DFT results

r²SCAN predicts that monoclinic Ag₅Hg₄P₈Cl₅ (space group C2/m, No. 12) has an electron mass (along b) of 0.25 m_e, an electron mass (at 6° from the normal to the bc plane) of 0.38 m_e and an electron mass (at 6° from c) of 1.7 m_e.

r²SCAN+rVV10 predicts that SrHPO3·H2O (space group P21/c) has an electron mass (at 4° from the normal to the ab plane) of 1.1 m_e, an electron mass (along b) of 1.8 m_e and an electron mass (at 4° from a) of 3.0 m_e.

r²SCAN+rVV10 gives orthorhombic Li₂AgCuBr₄ (space group Pmn2₁, No. 31) an electron mass (along a) of 0.31 m_e, an electron mass (along c) of 0.33 m_e and an electron mass (along b) of 0.36 m_e.

r²SCAN+rVV10 gives trigonal RbCaRuCl₆ (space group P312, No. 149) an electron mass (in the ab plane) of 34 m_e.

r²SCAN+rVV10 gives monoclinic Cs₂Rb₃InBr₆ (space group C2/m, No. 12) an electron mass (along b) of 0.42 m_e, an electron mass (along c) of 0.76 m_e and an electron mass (normal to the bc plane) of 6.0 m_e.

r²SCAN gives monoclinic CeMgTcN₃ (space group P2₁/m, No. 11) an electron mass (at 18° from [10−1]) of 1.3 m_e, an electron mass (along b) of 2.2 m_e and an electron mass (at 4° from [101]) of 3.5 m_e.

r²SCAN+rVV10 predicts that rhombohedral Na₃Bi₃PaSe₈ (space group R3̄m, No. 166) has an electron mass (in the ab plane) of 0.26 m_e and an electron mass (along c) of 2.4 m_e.

r²SCAN predicts that trigonal FrNaHgF₆ (space group P312, No. 149) has an electron mass (in the ab plane) of 18 m_e.